[r2SCAN+U+rVV10] Na3Cu(NO3)4 in R-3, No. 148: volume of the unit cell (hexagonal axes, Z = 3) = 679.8 Å³, volume per atom = 11.33 Å³